{"compound": "Ga8AuBr8Cl7", "space_group": "P1", "method": "rev-vdW-DF2", "total magnetic moment per formula unit [Bohr magnetons]": 0.00}
{"compound": "Lu12Re3Ru4", "space_group": "P-6", "method": "r2SCAN", "total magnetic moment per formula unit [Bohr magnetons]": 0.00}
{"compound": "Zr2SrBaO6", "space_group": "Imm2", "method": "r2SCAN", "net magnetic moment [μB/formula unit]": 0.00}
{"compound": "PtHgO2", "space_group": "P21/c", "method": "r2SCAN+D4", "magnetic moment [μB per formula unit]": 0.00}
{"compound": "CuCeF6", "space_group": "C2/m", "method": "r2SCAN+rVV10", "total spin moment [μB per formula unit]": 0.00}
{"compound": "GdSiPN4", "space_group": "I-4", "method": "r2SCAN", "remark": "the magnetic order is undecided", "total magnetic moment per formula unit [Bohr magnetons]": 7.0}
{"compound": "BiInCo4", "space_group": "P-6m2", "method": "r2SCAN", "remark": "another spin order may be lower", "net magnetic moment [μB/formula unit]": 5.70}
{"compound": "Nb2WVO8", "space_group": "Cmmm", "method": "PBEsol+SOC", "remark": "not the ground state", "total magnetic moment per formula unit [Bohr magnetons]": 2.25}
{"compound": "Mn3Fe3Co2Ni2", "space_group": "P4mm", "method": "optB88-vdW", "remark": "doubtful; another spin order may be lower", "total magnetic moment per formula unit [μB]": 7.92}
{"compound": "BiGa2Se4", "space_group": "P4/nnc", "method": "HSE06+D3", "total magnetic moment [μB/formula unit]": 0.00}
{"compound": "MgSb4Se7", "space_group": "P-3m1", "method": "r2SCAN", "total spin moment [μB per formula unit]": 0.00}
{"compound": "BiMnRb", "space_group": "P4/nmm", "method": "rev-vdW-DF2+SOC", "net moment [μB/formula unit]": 0.00}